Calculated properties

## HfVO4 (C2/m)
hybrid DFT (HSE06) results
remark: without scattering by spins
300 K lattice thermal conductivity (LTC) along a from the Peierls–Boltzmann equation using HSE06: 7.09 W/mK
κ_lat along the b axis at 300 K from the phonon Boltzmann equation in HSE06: 9.70 W/mK
κL,c (300 K, BTE, HSE06): 5.41 W/mK
κL,avg (300 K, isotopically pure, BTE, HSE06): 7.32 W/mK
HSE06 BTE lattice thermal conductivity κL in the best-conducting direction at 300 K: 9.70 W/mK